Calculated properties

Formula; Space group; Theory; Sommerfeld coefficient γ [mJ/(mol K²)]
tetragonal Zr4RhCo3; P4/mmm; PBEsol+DMFT; 28.680
orthorhombic NiSc; Cmcm; PBEsol+DMFT; 3.828
trigonal NbTa5C6; P-3m1; PBEsol+DMFT; 8.52
hexagonal TiPtIn; P-62m; PBEsol+DMFT; 6.660